First-principles data

MgCd₃SeTe₂S (space group Pm) by DFT-LDA -> cell volume 228.1 Å³, number of formula units Z 1